{"formula": "tetragonal Nb5WCr4", "sg": "No. 123", "xc": "PET-OMat-S (machine-learned potential)", "unit cell volume (Z = 1) [Å³]": 154.2}